Simulation summary

Task: estimate the DFT-r2SCAN result for CaHf$_{2}$P$_{3}$ (space group P6$_{3}$/mmc, No. 194).
Answer: ⟨γ⟩_Wulff 1.19 J/m2, Wulff area fraction of the main facet family 55 %, flatness of the equilibrium crystal shape 1, degree of elongation of the equilibrium particle shape 1.38, sphericity (Wulff construction) 0.92 and energy of formation for a particle 5 nanometres in size -1.232 eV per atom

Q: What does DFT-PBEsol give for Ti7O3 (space group P63)?
A: The ⟨γ⟩_Wulff is 2.14 J/m2, the flatness of the equilibrium crystal shape is 1, the degree of elongation of the equilibrium particle shape is 1.04, the sphericity (Wulff construction) is 0.95 and the energy of formation for a particle 5 nanometres in size is -1.546 eV per atom.